Simulation summary

According to HSE06, monoclinic sodium scandium titanium sulfide (Na₂Sc₂TiS₆) (space group C2/m) has a theoretical VBM–CBM gap of 1.9 eV.